Computed values

With PBEsol, we obtain for a sheet of Pb4Se3Te a heat of formation of -0.37 eV per atom.
Calculations on orthorhombic MnRh₂ (Pnma) with r²SCAN yield a heat of formation of -0.27 eV per atom.
With HSE06, we obtain for rhombohedral InGaN₂ (R3m) a heat of formation of -0.15 eV per atom.
With r²SCAN+rVV10, we obtain for tetragonal TlBCl₄ (P4̄2₁c) a heat of formation of -1.21 eV per atom.
With r²SCAN, we obtain for cubic CaYCu₄ (F4̄3m) a heat of formation of -0.10 eV per atom.
Calculations on Sr3TiSn2O9 (P-3m1) with r²SCAN+D3(BJ)-ATM yield a heat of formation of -2.84 eV per atom.
With r²SCAN, we obtain for chalcopyrite MgSiAs₂ a heat of formation of -0.42 eV per atom.
With r²SCAN+rVV10, we obtain for cubic Cs₂AgLuCl₆ (Fm3̄m) a heat of formation of -2.22 eV per atom.
With r²SCAN+rVV10, we obtain for monoclinic HfSbS₄ (C2/m) a heat of formation of -0.98 eV per atom.
Calculations on orthorhombic LuSAt (Pmmn) with r²SCAN+rVV10 yield a heat of formation of -1.87 eV per atom.
With r²SCAN+U, we obtain for monoclinic Mo₃O₈ (C2/m) a heat of formation of -1.91 eV per atom.
Calculations on Li2BaCaAs2 (P-3m1) with r²SCAN (remark: doubtful: it includes the strain energy of another functional's geometry) yield a heat of formation of -1.19 eV per atom.
With r²SCAN, we obtain for orthorhombic LaNbN₂ (Pnma) a heat of formation of -1.45 eV per atom.
Calculations on tetragonal Ti₂Nb₂MoNi (P4mm) with r²SCAN yield a heat of formation of -0.11 eV per atom.
With r²SCAN, we obtain for orthorhombic Zr₃W₃Ir₂ (Pmm2) a heat of formation of -0.24 eV per atom.
Calculations on monoclinic AlPO₄ (C2/c) with r²SCAN yield a heat of formation of -2.84 eV per atom. Measurements on AlPO4 (phase not stated) find a formation enthalpy of -1733.8 kJ/mol, or -2.9949 eV/atom (single crystal, 298 K).